Calculated properties

Sr3Fe2B4C4AsP [Aea2] was studied in PBEsol, where its unit cell volume (60 atoms) equals 798.6 Å³.

Ti3TaC [C2/m] was studied in r2SCAN, where its unit cell volume (Z = 4) equals 302.6 Å³.

Within PET-OMat-S (machine-learned potential), orthorhombic ScCuZn [Cmcm] is found to have a unit cell volume (Z = 4) of 196.7 Å³.

cubic LiMgPdSb [F-43m] was studied in r2SCAN+rVV10, where its unit cell volume equals 279.7 Å³ and its number of atoms in the cell equals 16.

Within r2SCAN, wurtzite SiGe is found to have a unit cell volume of 85.20 Å³, a number of formula units Z of 2 and a volume per atom of 21.30 Å³.

cubic PbCl2 [Fm-3m] was studied in r2SCAN, where its unit cell volume equals 343.8 Å³ and its number of atoms in the cell equals 12.

Within r2SCAN, Ba2Ca4Sr3Mg3 [C2/m] is found to have a unit cell volume (24 atoms) of 1049 Å³.

monoclinic C4H7BrINS2 [Cc] was studied in PET-OMAD-S+D3(BJ) (machine-learned potential), where its unit cell volume (64 atoms) equals 828.5 Å³.